Within HSE06@PBE, MgSiO3 (space group R-3c) is found to have a calculated bandgap energy of 5.69 eV. In experiments on MgSiO3 (enstatite, Pbca), the band gap is 8.8 eV (300 K, normal-incidence specular reflectance).
Within HSE06 hybrid DFT, rhombohedral NaSbSe₂ (space group #166) is found to have a calculated direct band gap of 1.424 eV. Experimentally, NaSbSe2 (Fm-3m) has a band gap of 1.3 eV (298 K, approximate).
trigonal Au₂Ge₂LuSc (space group #156) was studied in r2SCAN meta-GGA, where its E_f equals -0.80 eV atom⁻¹.
rhombohedral Ba₂IP (space group #166) was studied in DFT-LDA, where its compression modulus equals 32 GPa.
CrB-type CaSi (at a pressure of 8 GPa) was studied in GGA-PBEsol (remark: doubtful), where its ⟨vF⟩ equals 3.415 10⁵ m/s.
Within GGA-PBEsol, L12 Pd₃Ti (uniaxially strained by -0.8% along [001]) is found to have a product of resistivity and electron mean free path along the c direction of 31.96 10⁻¹⁶ Ω m², a strain energy Es of 0.510 meV per atom and a tension-positive uniaxial stress of -1.473 GPa.
alpha-LiAlO2 (space group R-3m) was studied in r2SCAN meta-GGA, where its density equals 3.41 g cm⁻³. In the lab, it shows a density of 3.401 g/cm³ (α).
tetragonal As₂BGa (space group #115) was studied in GGA-PBEsol, where its single-crystal elastic constant C33 equals 180.4 GPa, its single-crystal elastic constant C44 equals 80.46 GPa, its ν (Hill average) equals 0.217, its Vickers hardness (empirical model) equals 10.14 GPa, its aggregate compressional wave velocity VP equals 5.887 km/s and its S-wave velocity of the polycrystalline material equals 3.538 km/s.
orthorhombic O₆Sn₂Zr (space group #58) was studied in r2SCAN meta-GGA, where its calculated bandgap energy equals 2.56 eV.
alpha-AlH₃ was studied in r2SCAN meta-GGA, where its density equals 1.49 g cm⁻³, its E_compound − E_competing phases equals -69 meV per atom and its atomization energy per atom equals 2.72 eV atom⁻¹. When AlH3 (R-3c) is measured, the density is 1.48 g/cm³ and the cohesive energy is 2.67 eV per atom.
Within GGA-PBEsol, orthorhombic GaN₃Sc₂ (space group #71) is found to have a frequency of the lowest Γ-point optical mode (negative values denote imaginary frequencies) of 104.7 cm⁻¹.
Within r2SCAN meta-GGA, a neutral O vacancy (V_O) in monoclinic O₈Ta₂Zn₃ (space group #15) is found to have a net magnetic moment of the vacancy supercell relative to the pristine supercell of 0.00 Bohr magnetons.
Within r2SCAN meta-GGA, monoclinic O₆S₂Sr (space group #14) is found to have a density of 2.44 g cm⁻³, an E_compound − E_competing phases of 56 meV per atom and an atomization energy per atom of 4.67 eV atom⁻¹.
Within GGA-PBE, monoclinic GaO₆SbSr₂ (space group #14) is found to have a density of 6.06 g cm⁻³ and an atomization energy per atom of 4.91 eV atom⁻¹. Measurements on GaO6SbSr2 (tetragonal, I4/m) find a density of 6.22 g/cm³.
Within rev-vdW-DF2, orthorhombic ordered GeSe₀.₅Te₀.₅ (space group #31) (remark: doubtful: the cells may differ in a second way, such as a distortion that only some of them made, so their differences needn't come from the stated change) is found to have a calculated direct band gap of 0.328 eV.
tetragonal B₂O₄Zn (space group #82) was studied in r2SCAN meta-GGA, where its compression modulus equals 201 GPa.
Na2AgBi (space group Cmcm) was studied in r2SCAN meta-GGA, where its density equals 5.50 g cm⁻³ and its E_compound − E_competing phases equals -13 meV per atom.
cubic IrSbTe (space group #198) was studied in r2SCAN meta-GGA, where its static dielectric constant κ equals 23.4.
rhombohedral AcAgSe₂ (space group #166) was studied in r2SCAN+rVV10, where its magnetization M equals 0.00 Bohr magnetons per atom.
Within GGA-PBE, tetragonal Pd₄Se (space group #114) is found to have a calculated bandgap energy of 0.00 eV. When it is measured, the band gap is 0 eV (a metal, no gap).
marcasite-type FeSe2 (space group Pnnm) was studied in GW (G₀W₀@PBE), where its calculated direct band gap equals 0.944 eV.
Within r2SCAN meta-GGA, tetragonal GeRu₂Ti (space group #123) is found to have a frequency of the lowest Γ-point optical mode (negative values denote imaginary frequencies) of 120.4 cm⁻¹, an ab-plane electron-phonon resistivity at room temperature of 20.21 μΩ·cm, a 300 K lattice-scattering resistivity along c of 73.73 μΩ·cm, an e-ph coupling constant of 0.282 and an electronic mean free path at room temperature of 12.27 nm.
Within LAK, cubic ClF₃Li₄ (space group #221) (remark: doubtful: the cell and its end members may not have kept one structure) is found to have an energy of mixing ΔE_mix (reference states: LiCl and LiF, both in space group Fm3̄m) of 186.8 meV per atom.
Within r2SCAN, for the best-conducting or the mean polarisation, rhombohedral BaP₅Th₄ (space group #166) is found to have a lowest plasmon energy (best-conducting or mean polarization) of 1.36 eV.
Within r2SCAN meta-GGA, B2 BePd is found to have a DOS near EF (about ±0.2 eV) of 0.394 states/eV per atom, a ⟨vF⟩ of 6.298 10⁵ m/s, a free-carrier plasma energy averaged over all directions of 7.297 eV and a direction-averaged ρλ of 7.785 10⁻¹⁶ Ω m².
the rhombohedral ordered In₀.₄Ga₀.₆P (112̄0) surface (space group #160) (film 7.9 angstroms in thickness) was studied in rSCAN, where its calculated bandgap energy equals 1.54 eV. Measurements on In0.4Ga0.6P (alloy, F-43m) find a band gap of 1.85 eV (approximate, 30-35 nm film made by In ion implantation into GaP(111) and annealing).
hexagonal ordered RbNiBr₁.₅Cl₁.₅ (space group #194) was studied in r2SCAN+rVV10, where its max. atomic moment equals 1.50 Bohr magnetons, its magnetization equals 0.00 T and its energy advantage of parallel spin alignment over the best alternative arrangement equals -138 meV per magnetic atom.
rhombohedral AsIn₂N (space group #160) was studied in BLYP, where its DOS near EF (about ±0.2 eV) equals 0.183 states/eV per atom and its ⟨vF⟩ equals 3.493 10⁵ m/s.
Within PET-OMAD-S (machine-learned potential), tetragonal MgNaSb (space group #129) is found to have a GH of 15.32 GPa, an E_VRH of 38.64 GPa, a single-crystal elastic constant C11 of 61.38 GPa, a single-crystal elastic constant C12 of 8.43 GPa, a single-crystal elastic constant C13 of 13.32 GPa and a single-crystal elastic constant C33 of 50.58 GPa.
tetragonal Ga₃SiTeZr (space group #129) was studied in r2SCAN meta-GGA, where its magnetization M equals 0.00 Bohr magnetons per atom.
Within PBE-D4, the beryllium ZIF whose ligands have Br, H and H at positions 2, 4 and 5, respectively is found to have a bulk modulus of 16.0 GPa, a static dielectric constant (k value) of 2.34 and a largest included sphere diameter of 8.77 Å.
Cs2NbF6 (space group C2/m) was studied in r2SCAN meta-GGA, where its density equals 4.53 g cm⁻³, its E_compound − E_competing phases equals -11 meV per atom and its atomization energy per atom equals 4.73 eV atom⁻¹.